Q: What does MACE-MPA-0 (machine-learned potential) give for PbMgS2 (Pmmn)?
A: The volume of the unit cell is 188.3 Å³ and the number of atoms in the cell is 8.

Q: What does DFT-PBEsol give for SnW<sub>3</sub>O<sub>8</sub> (Immm, orthorhombic)?
A: The volume of the unit cell (24 atoms) is 275.2 Å³.

Task: estimate the DFT-PBEsol result for V5RuFe4 (P4/mmm).
Answer: volume of the unit cell 118.0 Å³ and number of formula units Z 1

Task: estimate the DFT-PBEsol result for Pb<sub>3</sub>Sn<sub>2</sub>Se<sub>2</sub>Te<sub>3</sub> (Imm2, orthorhombic).
Answer: volume of the unit cell (20 atoms) 610.6 Å³

Task: estimate the SevenNet-0 (machine-learned potential) result for Ti8P2Sb5As (Fmm2) (remark: doubtful: it relaxed to a cell whose proportions differ from the given one's by over 8%).
Answer: volume of the unit cell 1253 Å³, number of formula units Z 4 and volume per atom 19.58 Å³

Q: What does r2SCAN+D3(BJ) give for MgZn<sub>2</sub>Se<sub>3</sub> (Cm, monoclinic)?
A: The volume of the unit cell (24 atoms) is 564.3 Å³ and the volume per atom is 23.51 Å³.

Q: What does MACE-MPA-0 (machine-learned potential) give for Ba2SrMgSe4 (P2/m)?
A: The volume of the unit cell is 251.3 Å³, the number of formula units Z is 1 and the volume per atom is 31.41 Å³.

Q: What does PET-OMat-S (machine-learned potential) give for Ta<sub>5</sub>Fe (P4/mmm, tetragonal)?
A: The volume of the unit cell (6 atoms) is 102.0 Å³ and the volume per atom is 16.99 Å³.

Task: estimate the hybrid DFT (HSE06) result for BeCd<sub>2</sub>SeTe<sub>2</sub> (Imm2, orthorhombic).
Answer: volume of the unit cell 341.5 Å³, number of formula units Z 2 and volume per atom 28.46 Å³

Q: What does SevenNet-l3i5 (machine-learned potential) give for NbV3O8 (C222)?
A: The volume of the unit cell (Z = 2) is 292.9 Å³.

Task: estimate the DFT-PBEsol result for Cs<sub>2</sub>ScTlCl<sub>6</sub> (Fm-3m, cubic).
Answer: volume of the unit cell (40 atoms) 1307 Å³

Q: What does DFT (r2SCAN) give for Ti<sub>5</sub>Pd<sub>6</sub>Al (Cmmm, orthorhombic)?
A: The volume of the unit cell (24 atoms) is 367.2 Å³ and the volume per atom is 15.30 Å³.